Calculated properties

Task: estimate the DFT (r2SCAN) result for NdMn4Al8 (I4/mmm).
Answer: plasma energy ħω_p 2.50 eV, RMS Fermi velocity 3.46 ×10⁵ m/s, ρλ 28.7 ×10⁻¹⁶ Ω m², ħω_p,min 2.31 eV, plasma frequency along the direction where it is highest 2.84 eV and resistivity–mean free path product along the best axis 22.1 ×10⁻¹⁶ Ω m²

Q: What does DFT (r2SCAN) give for tetragonal Ni₉AlSb₂ (nickel aluminum antimonide) (P4/mmm, tetragonal)?
A: The plasma energy ħω_p is 2.39 eV, the RMS Fermi velocity is 2.74 ×10⁵ m/s, the ρλ is 24.9 ×10⁻¹⁶ Ω m², the ħω_p,min is 1.87 eV, the plasma frequency along the direction where it is highest is 2.61 eV and the resistivity–mean free path product along the best axis is 21.1 ×10⁻¹⁶ Ω m².

Q: What does DFT (r2SCAN) give for orthorhombic PaCo₅P₂ (protactinium cobalt phosphide) (Immm, orthorhombic)?
A: The plasma energy ħω_p is 2.24 eV, the RMS Fermi velocity is 2.26 ×10⁵ m/s, the ρλ is 24.4 ×10⁻¹⁶ Ω m², the ħω_p,min is 2.04 eV, the plasma frequency along the direction where it is highest is 2.59 eV and the resistivity–mean free path product along the best axis is 19.2 ×10⁻¹⁶ Ω m².

Task: estimate the DFT (r2SCAN) result for orthorhombic Mg-Pd-Sn compound Mg₂Pd₅Sn (Pbam, orthorhombic).
Answer: plasma energy ħω_p 3.66 eV, RMS Fermi velocity 6.53 ×10⁵ m/s, ρλ 26.1 ×10⁻¹⁶ Ω m², ħω_p,min 3.62 eV, plasma frequency along the direction where it is highest 3.68 eV and resistivity–mean free path product along the best axis 24.4 ×10⁻¹⁶ Ω m²

Q: What does DFT (r2SCAN) give for hexagonal Mg₂Ge (magnesium germanide) (P6̄2m, hexagonal)?
A: The plasma energy ħω_p is 3.23 eV, the RMS Fermi velocity is 7.53 ×10⁵ m/s, the ρλ is 37.4 ×10⁻¹⁶ Ω m², the ħω_p,min is 2.42 eV, the plasma frequency along the direction where it is highest is 4.43 eV and the resistivity–mean free path product along the best axis is 21.1 ×10⁻¹⁶ Ω m².

Task: estimate the DFT (r2SCAN) result for rhombohedral Ca-Mg-Ag-Au compound CaMg₂AgAu₄ (R3̄m, rhombohedral).
Answer: plasma energy ħω_p 5.76 eV, RMS Fermi velocity 8.82 ×10⁵ m/s, ρλ 13.8 ×10⁻¹⁶ Ω m², ħω_p,min 4.68 eV, plasma frequency along the direction where it is highest 6.23 eV and resistivity–mean free path product along the best axis 12.0 ×10⁻¹⁶ Ω m²

Q: What does DFT (r2SCAN) give for tetragonal YFeCuSi₂ (yttrium iron copper silicide) (I4̄m2, tetragonal)?
A: The plasma energy ħω_p is 3.04 eV, the RMS Fermi velocity is 3.64 ×10⁵ m/s, the ρλ is 20.5 ×10⁻¹⁶ Ω m², the ħω_p,min is 2.90 eV, the plasma frequency along the direction where it is highest is 3.31 eV and the resistivity–mean free path product along the best axis is 17.4 ×10⁻¹⁶ Ω m².

Task: estimate the DFT (r2SCAN) result for orthorhombic Cu₂GaSe₃ (copper gallium selenide) (Imm2, orthorhombic).
Answer: plasma energy ħω_p 2.99 eV, RMS Fermi velocity 3.81 ×10⁵ m/s, ρλ 22.3 ×10⁻¹⁶ Ω m², ħω_p,min 2.64 eV, plasma frequency along the direction where it is highest 3.28 eV and resistivity–mean free path product along the best axis 19.2 ×10⁻¹⁶ Ω m²

Task: estimate the DFT (r2SCAN) result for Ti4WCo3 (P4/mmm).
Answer: plasma energy ħω_p 3.97 eV, RMS Fermi velocity 3.71 ×10⁵ m/s, ρλ 12.3 ×10⁻¹⁶ Ω m², ħω_p,min 3.03 eV, plasma frequency along the direction where it is highest 4.36 eV and resistivity–mean free path product along the best axis 10.3 ×10⁻¹⁶ Ω m²

Q: What does DFT (r2SCAN) give for monoclinic Ni-Cu compound NiCu₅ (C2/m, monoclinic)?
A: The plasma energy ħω_p is 6.75 eV, the RMS Fermi velocity is 7.01 ×10⁵ m/s, the ρλ is 7.77 ×10⁻¹⁶ Ω m², the ħω_p,min is 6.66 eV, the plasma frequency along the direction where it is highest is 6.79 eV and the resistivity–mean free path product along the best axis is 7.63 ×10⁻¹⁶ Ω m².

Q: What does DFT (r2SCAN) give for orthorhombic Y-Ru-Sn compound Y₃RuSn₂ (Pnma, orthorhombic)?
A: The plasma energy ħω_p is 1.56 eV, the RMS Fermi velocity is 1.92 ×10⁵ m/s, the ρλ is 44.0 ×10⁻¹⁶ Ω m², the ħω_p,min is 1.01 eV, the plasma frequency along the direction where it is highest is 2.22 eV and the resistivity–mean free path product along the best axis is 24.4 ×10⁻¹⁶ Ω m².

Q: What does DFT (r2SCAN) give for tetragonal Ti-Ta-Mn compound TiTa₅Mn₄ (P4/mmm, tetragonal)?
A: The plasma energy ħω_p is 4.05 eV, the RMS Fermi velocity is 4.85 ×10⁵ m/s, the ρλ is 15.0 ×10⁻¹⁶ Ω m², the ħω_p,min is 2.93 eV, the plasma frequency along the direction where it is highest is 4.51 eV and the resistivity–mean free path product along the best axis is 12.0 ×10⁻¹⁶ Ω m².

Q: What does DFT (r2SCAN) give for tetragonal Mg-Zr-In compound MgZrIn₂ (I4/mmm, tetragonal)?
A: The plasma energy ħω_p is 4.01 eV, the RMS Fermi velocity is 5.35 ×10⁵ m/s, the ρλ is 17.1 ×10⁻¹⁶ Ω m², the ħω_p,min is 2.66 eV, the plasma frequency along the direction where it is highest is 4.53 eV and the resistivity–mean free path product along the best axis is 13.6 ×10⁻¹⁶ Ω m².

Task: estimate the DFT (r2SCAN) result for orthorhombic La-Pt-Zn compound La₂Pt₃Zn₅ (Ibam, orthorhombic).
Answer: plasma energy ħω_p 2.89 eV, RMS Fermi velocity 3.79 ×10⁵ m/s, ρλ 24.2 ×10⁻¹⁶ Ω m², ħω_p,min 2.39 eV, plasma frequency along the direction where it is highest 3.20 eV and resistivity–mean free path product along the best axis 18.5 ×10⁻¹⁶ Ω m²

Q: What does DFT (r2SCAN) give for monoclinic Zr₃Pd₄Sb₄ (zirconium palladium antimonide) (Pm, monoclinic)?
A: The plasma energy ħω_p is 1.15 eV, the RMS Fermi velocity is 2.39 ×10⁵ m/s, the ρλ is 98.4 ×10⁻¹⁶ Ω m², the ħω_p,min is 0.75 eV, the plasma frequency along the direction where it is highest is 1.44 eV and the resistivity–mean free path product along the best axis is 68.2 ×10⁻¹⁶ Ω m².

Task: estimate the DFT (r2SCAN) result for rhombohedral CsAgRu₂O₈ (cesium silver ruthenium oxide) (R3̄, rhombohedral).
Answer: plasma energy ħω_p 0.69 eV, RMS Fermi velocity 0.88 ×10⁵ m/s, ρλ 95.5 ×10⁻¹⁶ Ω m², ħω_p,min 0.56 eV, plasma frequency along the direction where it is highest 0.75 eV and resistivity–mean free path product along the best axis 85.0 ×10⁻¹⁶ Ω m²

Task: estimate the DFT (r2SCAN) result for tetragonal Ca-Au compound CaAu₁₂ (I4/mmm, tetragonal).
Answer: plasma energy ħω_p 5.47 eV, RMS Fermi velocity 9.44 ×10⁵ m/s, ρλ 16.5 ×10⁻¹⁶ Ω m², ħω_p,min 5.06 eV, plasma frequency along the direction where it is highest 5.66 eV and resistivity–mean free path product along the best axis 15.7 ×10⁻¹⁶ Ω m²

Task: estimate the DFT (r2SCAN) result for orthorhombic Sr-Pt-Ga compound Sr₂PtGa₃ (Fmmm, orthorhombic).
Answer: plasma energy ħω_p 3.85 eV, RMS Fermi velocity 5.17 ×10⁵ m/s, ρλ 19.0 ×10⁻¹⁶ Ω m², ħω_p,min 1.83 eV, plasma frequency along the direction where it is highest 4.56 eV and resistivity–mean free path product along the best axis 13.6 ×10⁻¹⁶ Ω m²

Q: What does DFT (r2SCAN) give for YPb2 (Cmcm)?
A: The plasma energy ħω_p is 5.16 eV, the RMS Fermi velocity is 8.08 ×10⁵ m/s, the ρλ is 16.0 ×10⁻¹⁶ Ω m², the ħω_p,min is 4.40 eV, the plasma frequency along the direction where it is highest is 6.08 eV and the resistivity–mean free path product along the best axis is 12.1 ×10⁻¹⁶ Ω m².

Task: estimate the DFT (r2SCAN) result for tetragonal Sr-Rh-Ir-Ga compound SrRhIrGa₂ (I4̄m2, tetragonal).
Answer: plasma energy ħω_p 2.31 eV, RMS Fermi velocity 4.55 ×10⁵ m/s, ρλ 46.1 ×10⁻¹⁶ Ω m², ħω_p,min 2.02 eV, plasma frequency along the direction where it is highest 2.44 eV and resistivity–mean free path product along the best axis 42.7 ×10⁻¹⁶ Ω m²

Q: What does DFT (r2SCAN) give for VZn2Al8 (C2/m)?
A: The plasma energy ħω_p is 4.22 eV, the RMS Fermi velocity is 5.41 ×10⁵ m/s, the ρλ is 16.7 ×10⁻¹⁶ Ω m², the ħω_p,min is 3.64 eV, the plasma frequency along the direction where it is highest is 4.50 eV and the resistivity–mean free path product along the best axis is 14.8 ×10⁻¹⁶ Ω m².

Task: estimate the r²SCAN+rVV10 result for tetragonal BaCrSe₂ (barium chromium selenide) (P4/nmm, tetragonal).
Answer: plasma energy ħω_p 0.41 eV, RMS Fermi velocity 2.33 ×10⁵ m/s, ρλ 728 ×10⁻¹⁶ Ω m², ħω_p,min 0.02 eV, plasma frequency along the direction where it is highest 0.50 eV and resistivity–mean free path product along the best axis 486 ×10⁻¹⁶ Ω m²

Task: estimate the DFT (r2SCAN) result for orthorhombic V-Co-Rh compound V₂Co₃Rh₃ (Pmmm, orthorhombic).
Answer: plasma energy ħω_p 3.97 eV, RMS Fermi velocity 3.44 ×10⁵ m/s, ρλ 11.8 ×10⁻¹⁶ Ω m², ħω_p,min 3.66 eV, plasma frequency along the direction where it is highest 4.24 eV and resistivity–mean free path product along the best axis 10.9 ×10⁻¹⁶ Ω m²

Q: What does DFT (r2SCAN) give for orthorhombic Ni-Pt-Cu compound NiPt₃Cu₄ (Immm, orthorhombic)?
A: The plasma energy ħω_p is 2.83 eV, the RMS Fermi velocity is 2.59 ×10⁵ m/s, the ρλ is 18.7 ×10⁻¹⁶ Ω m², the ħω_p,min is 2.42 eV, the plasma frequency along the direction where it is highest is 3.25 eV and the resistivity–mean free path product along the best axis is 15.4 ×10⁻¹⁶ Ω m².